{"compound": "Pb2Cd2SSe3", "space_group": "R3m", "method": "PBEsol", "volume of the conventional unit cell (hexagonal axes) [Å³]": 587.1, "number of formula units Z": 3}
{"compound": "LuCuP₂Se₆", "space_group": "P2₁", "method": "r²SCAN+rVV10", "cell volume (Z = 2) [Å³]": 504.0}
{"compound": "CaC₂", "space_group": "Cmcm", "method": "r2SCAN", "unit cell volume [Å³]": 154.2, "number of formula units Z": 4}
{"compound": "HfPdCuSn", "space_group": "F4̄3m", "method": "r2SCAN", "unit-cell volume (Z = 4) [Å³]": 271.5}
{"compound": "BiPt₂Te₃", "space_group": "P3̄m1", "method": "r²SCAN+rVV10", "conventional cell volume (Z = 2) [Å³]": 304.6}
{"compound": "Y2PdGa", "space_group": "P4/mmm", "method": "PBEsol", "unit cell volume (Z = 1) [Å³]": 85.50}
{"compound": "Ba2LuBiO6", "space_group": "R-3", "method": "PBEsol", "volume of the conventional unit cell (hexagonal axes) [Å³]": 460.9, "number of atoms in the cell": 30}
{"compound": "NbP", "space_group": "I41md", "method": "PBE+D3(BJ)-ATM", "cell volume V [Å³]": 124.4, "number of formula units Z": 4, "volume per atom [Å³]": 15.56}
{"compound": "NbMo3", "space_group": "P2/m", "method": "PBEsol", "conventional cell volume [Å³]": 63.20, "number of formula units Z": 1, "volume per atom [Å³]": 15.80}
{"compound": "ZrHfNbN₃", "space_group": "P3m1", "method": "optPBE-vdW", "unit cell volume (Z = 1) [Å³]": 69.80}
{"compound": "K₆Mg₅(CO₃)₈", "space_group": "R3̄", "method": "r²SCAN+rVV10", "unit cell volume (hexagonal axes, Z = 3) [Å³]": 1446}
{"compound": "PtSi₃P₂", "space_group": "P1", "method": "r2SCAN", "cell volume V (Z = 2) [Å³]": 205.8}
{"compound": "Ba₂ScLiO₄", "space_group": "P4/mmm", "method": "r2SCAN", "unit-cell volume (8 atoms) [Å³]": 135.9}
{"compound": "LaPt₄", "space_group": "I4/mmm", "method": "LDA+SOC", "unit cell volume [Å³]": 182.3, "number of atoms in the cell": 10}
{"compound": "Ir₃PtSn₈", "space_group": "Pm3̄m", "method": "SevenNet-l3i5 (machine-learned potential)", "unit-cell volume [Å³]": 269.9, "number of formula units Z": 1, "volume per atom [Å³]": 22.49}
{"compound": "CoAg", "space_group": "R3̄m", "method": "EAM (force field)", "cell volume (hexagonal axes, 6 atoms) [Å³]": 85.78}
{"compound": "ScPt₆In", "space_group": "P4/mmm", "method": "PBEsol", "unit cell volume (8 atoms) [Å³]": 125.0}
{"compound": "MgCu₂Al", "space_group": "P3m1", "method": "r2SCAN", "volume of the unit cell (12 atoms) [Å³]": 170.8}
{"compound": "LaCdIn₂Al₄", "space_group": "P4/mmm", "method": "r2SCAN", "cell volume V (8 atoms) [Å³]": 185.9}
{"compound": "Na2AgAsS4", "space_group": "I-4", "method": "PBEsol", "unit cell volume [Å³]": 362.4, "number of atoms in the cell": 16, "volume per atom [Å³]": 22.65}
{"compound": "Mo₂S₃Se", "space_group": "Pmm2", "method": "MACE-MPA-0+D3(BJ) (machine-learned potential)", "cell volume V [Å³]": 219.6, "number of formula units Z": 2}
{"compound": "TlGdCuI₅", "space_group": "C2/c", "method": "r2SCAN", "unit-cell volume (Z = 4) [Å³]": 1319}
{"compound": "YLuCl₂Br₄", "space_group": "C2", "method": "HSE06+D3", "unit cell volume (16 atoms) [Å³]": 559.3, "volume per atom [Å³]": 34.96}
{"compound": "Zr₂AgAl", "space_group": "P4/mmm", "method": "AM05", "unit cell volume (4 atoms) [Å³]": 75.35}